DFT results

## FeLiO2 (P4/mmm, no. 123)
r²SCAN+U results
unit cell volume (4 atoms): 34.40 Å³